{"formula": "TaTiC", "sg": "P3m1", "xc": "PBEsol", "remark": "without LO-TO splitting", "top zone-centre optical mode [cm-1]": 645}
{"formula": "B2 RuGa", "xc": "PBE", "DOS near EF (about ±0.2 eV) [states/eV per atom]": 0.959, "Fermi-surface average of vF [10⁵ m/s]": 4.534}
{"formula": "Li2ScCuAs2", "sg": "P3m1", "xc": "r2SCAN", "mass density [g/cm^3]": 4.91, "energy above the convex hull of competing phases [meV atom⁻¹]": 23, "E_coh per atom [eV per atom]": 3.70}
{"formula": "cubic Laves phase Au2Na", "case": "on the lattice of Au2Bi", "xc": "WC", "DOS near EF (about ±0.2 eV) [states/eV per atom]": 0.242}
{"formula": "Ag3F8", "sg": "P2_1/c", "xc": "r2SCAN", "mass density [g/cm^3]": 5.29, "energy above the convex hull of competing phases [meV atom⁻¹]": -5, "E_coh per atom [eV per atom]": 2.65}
{"formula": "Na2TlGdO4", "sg": "Fmmm", "xc": "r2SCAN", "mass density [g/cm^3]": 7.11, "energy above the convex hull of competing phases [meV atom⁻¹]": 28, "E_coh per atom [eV per atom]": 4.51}
{"formula": "RbCl5", "sg": "P6_3/mmc", "xc": "HSE06", "computed bandgap [eV]": 2.71}
{"formula": "InAlO3", "sg": "P63/mmc", "case": "at 4.5 GPa", "xc": "rSCAN", "mh* (harmonic average over directions) [m0]": 1.486}